{"formula": "TcP3", "sg": "Pnma, #62", "xc": "r2SCAN meta-GGA", "unit cell volume [Å³]": 246.6, "number of atoms in the cell": 16}
{"formula": "Cs4Cl3Br", "sg": "I4/mmm, #139", "xc": "DFT (PBEsol)", "cell volume V [Å³]": 677.8, "number of formula units Z": 2}
{"formula": "LuRu2P2", "sg": "I4/mmm, #139", "xc": "r2SCAN meta-GGA", "conventional cell volume (10 atoms) [Å³]": 151.2, "volume per atom [Å³]": 15.12}
{"formula": "HgH2 (mercury(II) hydride)", "sg": "P42/mnm, #136", "xc": "DFT (PBEsol)", "unit cell volume (Z = 2) [Å³]": 87.44, "volume per atom [Å³]": 14.57}
{"formula": "Ru3NiSi4", "sg": "Pm, #6", "xc": "PET-OMat-S (machine-learned potential)", "unit cell volume (8 atoms) [Å³]": 106.5}
{"formula": "K2HgPb", "sg": "Cmcm, #63", "xc": "r2SCAN meta-GGA", "unit-cell volume (Z = 4) [Å³]": 617.8}
{"formula": "KF (potassium fluoride)", "sg": "Fm-3m, #225", "xc": "PET-OMAD-S (machine-learned potential)", "unit-cell volume (8 atoms) [Å³]": 149.7}
{"formula": "Na", "sg": "Im-3m", "xc": "PET-OMAD-S (machine-learned potential)", "volume of the conventional unit cell [Å³]": 72.52, "number of atoms in the cell": 2}